First-principles data

triclinic ScC$_2$O$_3$ (#2); r2SCAN+rVV10; wavenumber of the strongest IR band: 1483 cm-1; band strength A of the most intense infrared absorption: 1892 km/mol per formula unit; total integrated infrared absorption intensity per unit volume: 92.72 km/mol per Å³; relative contribution of the strongest band to the total infrared intensity: 28 %; highest zone-centre vibrational wavenumber excluding the longitudinal-optical (LO) shift: 1833 cm-1